Simulation summary

formula; space group; functional; result
ZnIrRhSc; Pmmm, No. 47; r²SCAN; "imaginary dielectric function ε2 (interband only) at 0.5 eV 53; imaginary dielectric function ε2 (interband only) at 0.75 eV 22; imaginary dielectric function ε2 (interband only) at 1 eV 18; imaginary dielectric function ε2 (interband only) at 1.25 eV 15; imaginary dielectric function ε2 (interband only) at 1.5 eV 16; imaginary dielectric function ε2 (interband only) at 2 eV 19"
Zn3N2; Ia-3, No. 206; HSE06 + spin-orbit coupling; "undoped Seebeck coefficient at 600 K -595 uV/K; undoped Seebeck coefficient at 900 K -376 uV/K"
film of CaTiO3(010) (Pnma) on Y3TaO7(010) (C2221); -; r2SCAN+rVV10; "work of interfacial separation 1.57 J/m2; shortest film–substrate distance 1.80 Å; interface dipole Δ 0.135 eV"
rock-salt SrTe; Fm-3m; AM05; ΔHf -1.71 eV atom⁻¹